DFT results

[r²SCAN] La5Sn4 in Pnma, orthorhombic: net spin moment with SOC = 0.86 μB per formula unit